Q: What does PBEsol+DMFT give for a Co2Ru5(11-20) slab (space group R-3m, rhombohedral) (thickness t = 4.0 Å)?
A: The electronic specific heat coefficient is 65.142 mJ/(mol K²).

Q: What does r²SCAN+U give for molybdenum dioxide (MoO2) (space group Fm-3m, cubic)?
A: The C_V,m at 50 K is 2.7 J/(mol K), the C_V,m at 100 K is 14.1 J/(mol K), the C_V,m at 200 K is 37.8 J/(mol K), the C_V,m at 298 K is 52.5 J/(mol K), the C_V,m at 600 K is 68.1 J/(mol K) and the C_V,m at 1000 K is 72.3 J/(mol K).
When MoO2 (P21/c) is measured, the heat capacity is 55.98 J/(mol K) (298 K).

Q: What does DFT (r2SCAN) give for half-Heusler HfNiSi?
A: The phonon contribution to the entropy (T = 50 K) is 5.1 J/(mol K), the phonon contribution to the entropy (T = 100 K) is 21.0 J/(mol K), the phonon contribution to the entropy (T = 200 K) is 54.3 J/(mol K), the phonon contribution to the entropy (T = 298 K) is 79.5 J/(mol K), the phonon contribution to the entropy (T = 600 K) is 129.0 J/(mol K) and the phonon contribution to the entropy (T = 1000 K) is 166.5 J/(mol K).

Q: What does r²SCAN+rVV10 give for AlP3Sr3 (space group Cmce, orthorhombic)?
A: The C_V,m at 50 K is 49.0 J/(mol K), the C_V,m at 100 K is 102.9 J/(mol K), the C_V,m at 200 K is 147.0 J/(mol K), the C_V,m at 298 K is 160.3 J/(mol K), the C_V,m at 600 K is 170.8 J/(mol K) and the C_V,m at 1000 K is 172.9 J/(mol K).

Q: What does DFT (r2SCAN) give for CaIrSn5 (space group P4/mmm, tetragonal)?
A: The energy above the convex hull is 107 meV/atom, the cohesive energy per atom is 3.91 eV atom⁻¹, the density of states at the Fermi energy is 0.32 per eV per atom, the bare Sommerfeld coefficient is 5.25 mJ/(mol K²), the theoretical density is 8.04 g cm⁻³ and the formation energy with SOC is -0.256 eV atom⁻¹.

Task: estimate the r²SCAN+rVV10 result for BaCaN (space group P3m1).
Answer: energy above the convex hull 52 meV/atom, cohesive energy per atom 3.81 eV atom⁻¹, density of states at the Fermi energy 0.33 per eV per atom, bare Sommerfeld coefficient 2.31 mJ/(mol K²) and theoretical density 3.70 g cm⁻³

Task: estimate the DFT (r2SCAN) result for YCoSi (space group P4/nmm).
Answer: energy above the convex hull 0.0 meV/atom, cohesive energy per atom 5.22 eV atom⁻¹, density of states at the Fermi energy 0.45 per eV per atom, bare Sommerfeld coefficient 3.18 mJ/(mol K²) and theoretical density 5.55 g cm⁻³

Q: What does PBEsol+DMFT give for a HfMgNiZn(110) slab (space group F-43m, cubic) (thickness t = 4.4 Å)?
A: The electronic specific heat coefficient is 9.356 mJ/(mol K²).

Task: estimate the DFT (PBEsol) result for AlAs4GaIn2 (space group P-4m2, tetragonal).
Answer: lowest ω_opt(Γ) (< 0 if imaginary) 50.26 cm^-1, directionally averaged linear coefficient of thermal expansion (CTE) at 300 K 5.273 10⁻⁶/K, mode-averaged Grüneisen parameter at T = 300 K 0.650, constant-pressure heat capacity at 300 K 186.80 J/(mol K) and entropy at 298.15 K 278.32 J/(mol K)

Task: estimate the DFT (r2SCAN) result for Cu3La2NiSb4 (space group P-4m2, tetragonal).
Answer: energy above the convex hull 86 meV/atom, cohesive energy per atom 4.05 eV atom⁻¹, density of states at the Fermi energy 0.24 per eV per atom, bare Sommerfeld coefficient 5.7 mJ/(mol K²), theoretical density 7.84 g cm⁻³ and formation energy with SOC -0.607 eV atom⁻¹

Q: What does DFT (r2SCAN) give for As4NiPd3TiZr2 (space group Pm, monoclinic)?
A: The energy above the convex hull is 50 meV/atom, the cohesive energy per atom is 4.87 eV atom⁻¹, the density of states at the Fermi energy is 0.14 per eV per atom, the bare Sommerfeld coefficient is 3.6 mJ/(mol K²) and the theoretical density is 7.91 g cm⁻³.

Q: What does r²SCAN+rVV10 give for Mg(ClO3)2·2H2O (space group P21/c)?
A: The C_V,m at 50 K is 45 J/(mol K), the C_V,m at 100 K is 102 J/(mol K), the C_V,m at 200 K is 177 J/(mol K), the C_V,m at 298 K is 226 J/(mol K), the C_V,m at 600 K is 294 J/(mol K) and the C_V,m at 1000 K is 326 J/(mol K).

Task: estimate the PBEsol+DMFT result for IrRh3 (space group Cmmm, orthorhombic).
Answer: electronic specific heat coefficient 13.996 mJ/(mol K²)

Q: What does DFT (r2SCAN) give for HfMg3Pd4 (space group I4/mmm, tetragonal)?
A: The energy above the convex hull is 8 meV/atom, the cohesive energy per atom is 4.20 eV atom⁻¹, the density of states at the Fermi energy is 0.53 per eV per atom, the bare Sommerfeld coefficient is 10.08 mJ/(mol K²), the theoretical density is 8.54 g cm⁻³ and the formation energy with SOC is -0.710 eV atom⁻¹.

Q: What does DFT (r2SCAN) give for MgZnPdF6 (space group P-31c)?
A: The C_V,m at 50 K is 30.6 J/(mol K), the C_V,m at 100 K is 87.3 J/(mol K), the C_V,m at 200 K is 160.2 J/(mol K), the C_V,m at 298 K is 190.8 J/(mol K), the C_V,m at 600 K is 215.1 J/(mol K) and the C_V,m at 1000 K is 221.4 J/(mol K).

Task: estimate the PBEsol+DMFT result for MoS8Ti2V (space group Pmm2, orthorhombic).
Answer: electronic specific heat coefficient 7.37 mJ/(mol K²)

Q: What does DFT (r2SCAN) give for BaGaLa (space group P4/nmm, tetragonal)?
A: The energy above the convex hull is 32 meV/atom, the cohesive energy per atom is 3.36 eV atom⁻¹, the density of states at the Fermi energy is 0.35 per eV per atom, the bare Sommerfeld coefficient is 2.49 mJ/(mol K²) and the theoretical density is 5.21 g cm⁻³.

Task: estimate the DFT (r2SCAN) result for AgScTi (space group P4/nmm, tetragonal).
Answer: energy above the convex hull 60 meV/atom, cohesive energy per atom 3.98 eV atom⁻¹, density of states at the Fermi energy 0.77 per eV per atom, bare Sommerfeld coefficient 5.43 mJ/(mol K²) and theoretical density 5.74 g cm⁻³

Task: estimate the DFT (r2SCAN) result for BaH2TeO2F4 (space group Pmn21).
Answer: phonon contribution to the entropy (T = 50 K) 28 J/(mol K), phonon contribution to the entropy (T = 100 K) 79 J/(mol K), phonon contribution to the entropy (T = 200 K) 167 J/(mol K), phonon contribution to the entropy (T = 298 K) 235 J/(mol K), phonon contribution to the entropy (T = 600 K) 376 J/(mol K) and phonon contribution to the entropy (T = 1000 K) 490 J/(mol K)

Q: What does DFT (r2SCAN) give for CuGePSe (space group R3m)?
A: The energy above the convex hull is 24 meV/atom, the cohesive energy per atom is 3.62 eV atom⁻¹, the density of states at the Fermi energy is 0.12 per eV per atom, the bare Sommerfeld coefficient is 1.12 mJ/(mol K²) and the theoretical density is 5.02 g cm⁻³.

Task: estimate the DFT (r2SCAN) result for BaP2Pd8 (space group C2/m, monoclinic).
Answer: energy above the convex hull 0.0 meV/atom, cohesive energy per atom 4.37 eV atom⁻¹, density of states at the Fermi energy 0.35 per eV per atom, bare Sommerfeld coefficient 9.0 mJ/(mol K²) and theoretical density 9.48 g cm⁻³

Q: What does r²SCAN+rVV10 give for As3Ge2TeY6 (space group C2/m, monoclinic)?
A: The energy above the convex hull is 62 meV/atom, the cohesive energy per atom is 5.32 eV atom⁻¹, the density of states at the Fermi energy is 0.30 per eV per atom, the bare Sommerfeld coefficient is 8.5 mJ/(mol K²), the theoretical density is 5.61 g cm⁻³ and the formation energy with SOC is -1.498 eV atom⁻¹.

Task: estimate the PBEsol+DMFT result for Hf2MoPd (space group Cmmm).
Answer: electronic specific heat coefficient 7.100 mJ/(mol K²)

Task: estimate the DFT (r2SCAN) result for PtS3Y4 (space group Cmmm, orthorhombic).
Answer: energy above the convex hull 37 meV/atom, cohesive energy per atom 5.89 eV atom⁻¹, density of states at the Fermi energy 0.45 per eV per atom, bare Sommerfeld coefficient 8.40 mJ/(mol K²), theoretical density 6.05 g cm⁻³ and formation energy with SOC -2.007 eV atom⁻¹